PdMn$_{3}$ (space group P$\bar{4}$m2), (211) facet / r²SCAN / E$_{surf}$ 1.79 J m⁻²